{"compound": "La2InGe2", "space_group": "P4/mbm", "method": "r²SCAN+rVV10", "total spin moment [μB/formula unit]": 0.00}